Pt3Tl2 [P63/mmc] by r²SCAN → bulk modulus 129 GPa
amorphous HfO2, interstitial Cl, mean over sites, Fermi level at the valence band's top, against Cl2 molecules by HSE06 (remark: this method failed its lab check; a learned potential made the glass) → formation energy (charge +1) 0.12 eV, formation energy (charge 0) 2.14 eV, formation energy (charge -1) 3.34 eV
Fd-3m Si(110)/Ia-3 Gd2O3(110) interface by r²SCAN+rVV10 with HSE06 band edges (remark: 4f levels left out) → valence offset (film less substrate) 3.71 eV, conduction offset (film less substrate) -0.56 eV; vs experiment: the interface of Si with Gd2O3: valence band offset 2.2 eV (Si's edge is the higher, film, XPS), conduction band offset 3.1 eV (Gd2O3's edge is the higher, film, XPS)
Cu2NaKTe2 [P-3m1, trigonal], (11-20) slab, 8.8-Å-thick slab by HSE06 → surface energy 0.37 J/m2
delafossite AgLuO2, at T = 600 K by r²SCAN → lattice thermal conductivity 5.0 W/(m K), isotopically pure lattice thermal conductivity 5.0 W/(m K), lattice thermal conductivity in 100 nm grains 3.8 W/(m K), lattice thermal diffusivity 2.0 mm²/s, isochoric heat capacity 2.53 MJ/(m³ K), heat capacity weighted anharmonic linewidth percent of frequency 6.3
Sc2IrAl3 [R-3m], 193Ir Mössbauer spectrum by r²SCAN → isomer shift against Ir metal (Ir) 0.50 mm/s
InZnPS [R3m, rhombohedral] by r²SCAN (remark: signs depend on the cell's orientation) → Pockels coefficient (r33) -3.15 pm/V, Pockels coefficient (r22) 1.58 pm/V, Pockels coefficient (r51) 1.01 pm/V, Pockels coefficient (r13) 0.73 pm/V
MoN2 [P6_3/mmc, hexagonal], under an applied pressure of 15 GPa by PBEsol → lowest optical phonon at the zone centre (negative if imaginary) 161.9 cm⁻¹, mean lattice thermal conductivity at 300 K 157.5 W/(m K), lattice thermal conductivity across the c axis at 300 K 150.3 W/(m K), lattice thermal conductivity along the c axis at 300 K 171.9 W/(m K), mean lattice thermal conductivity at 300 K with a single isotope of each element 233.7 W/(m K)